{"compound": "LiLaReO5", "space_group": "C2/c", "method": "DFT (r2SCAN)", "total magnetic moment [μB/formula unit]": 0.00}
{"compound": "FeNiCdZn", "space_group": "Pmm2", "method": "DFT (PBE)", "remark": "another spin order may be lower", "total magnetic moment [μB/formula unit]": 2.95}
{"compound": "ZrMn2Pd9", "space_group": "P4/mmm", "method": "DFT (PBEsol)", "remark": "another spin order may be lower", "total magnetic moment [μB/formula unit]": 8.49}
{"compound": "HfZr2N", "space_group": "Cmc2_1", "method": "DFT (r2SCAN)", "total magnetic moment [μB/formula unit]": 0.00}
{"compound": "GdNi4Pb2", "space_group": "I4/mcm", "method": "PBE+U", "remark": "another spin order may be lower", "total magnetic moment [μB/formula unit]": 7.2}
{"compound": "YPaRh2", "space_group": "P2_1/m", "method": "DFT (r2SCAN)", "total magnetic moment [μB/formula unit]": 0.00}
{"compound": "Dy3U2Ru4", "space_group": "C2/m", "method": "DFT (r2SCAN)", "remark": "4f moments left out", "total magnetic moment [μB/formula unit]": 0.00}
{"compound": "Li6TiCr2F18", "space_group": "P-3m1", "method": "DFT (r2SCAN)", "remark": "another spin order may be lower", "total magnetic moment [μB/formula unit]": 4.00}
{"compound": "Cu2PtCl6", "space_group": "Pnnm", "method": "r²SCAN+rVV10", "total magnetic moment [μB/formula unit]": 0.00}
{"compound": "GdPd4In", "space_group": "F-43m", "method": "hybrid DFT (HSE06)", "remark": "another spin order may be lower", "total magnetic moment [μB/formula unit]": 7.09}
{"compound": "K2GaAlSe4", "space_group": "C2/c", "method": "DFT (r2SCAN)", "total magnetic moment [μB/formula unit]": 0.00}
{"compound": "EuPO4", "space_group": "P21/c", "method": "LAK", "total magnetic moment [μB/formula unit]": 6.0}